Computed values

Compound; Space group; Case; Functional; Result
SrSiF; R3̄m, #166; -; r²SCAN; "Cv(50 K) 13.8 J/(mol K); Cv(100 K) 37.5 J/(mol K); Cv(200 K) 60.3 J/(mol K); Cv(298 K) 67.5 J/(mol K); Cv(600 K) 72.9 J/(mol K); Cv(1000 K) 74.1 J/(mol K)"
delafossite RhPdO₂; -; -3% strain along the [112̄0] axis, no transverse cell relaxation; PBEsol+DMFT; Sommerfeld coefficient γ 1.588 mJ/(mol K²)
Ti₂Co₅ZnB₂; P4/mbm, #127; -; r²SCAN; "cohesive energy 5.12 eV per atom; density of states at the Fermi energy 0.30 per eV per atom; band value of the electronic specific heat coefficient 7.1 mJ/(mol K²); density ρ 7.61 g/cc"
FeCuGa₂; P4/mmm, #123; -; PBEsol+DMFT; Sommerfeld coefficient γ 26.176 mJ/(mol K²)